Computed values

r²SCAN+rVV10 predicts that Na4Ac3PuS8 [R-3m] has a magnetic moment at the Pu site of 4.76 Bohr magnetons.